AlCuTi [P63/mmc, no. 194] by EAM (force field) (remark: doubtful: it relaxed to a cell whose proportions differ from the given one's by over 8%) => lowest optical phonon at the zone centre (negative if imaginary) -54.68 cm⁻¹
SiAsS [P-1, no. 2] by r²SCAN+D3(BJ) => lowest optical phonon at the zone centre (negative if imaginary) 115.7 cm⁻¹
Zn4HgSTe4 [R3m, no. 160], [1-100] axis strained uniaxially by -0.5% by PET-MAD-S 1.6 (machine-learned potential) => lowest optical phonon at the zone centre (negative if imaginary) 21.64 cm⁻¹
SnInSc4C2 [P-6m2, no. 187] by SevenNet-l3i5 (machine-learned potential) => lowest optical phonon at the zone centre (negative if imaginary) 57.11 cm⁻¹